DFT results

Formula; Space group; Method; Result
Al4Si2SeS; I-4; PBEsol; "unit cell volume 359.1 Å³; number of formula units Z 2"
ScNbN2; P21/m; r2SCAN; "unit cell volume 87.44 Å³; number of formula units Z 2"
VSi; P213; HSE06; "unit cell volume 103.0 Å³; number of formula units Z 4"
In2PdSe4; C2/m; r2SCAN+rVV10; unit cell volume (Z = 2) 363.3 Å³
Al2SrGeO6; P-1; r2SCAN; unit cell volume (Z = 2) 230.8 Å³
IrNiBa2; R3m; r2SCAN+rVV10; unit cell volume (hexagonal axes, 12 atoms) 396.4 Å³
gamma-Ca2SiO4; Pnma; r2SCAN; "unit cell volume 383.3 Å³; number of formula units Z 4"
CaLiSb; Pnma; r2SCAN; "unit cell volume 294.7 Å³; number of formula units Z 4"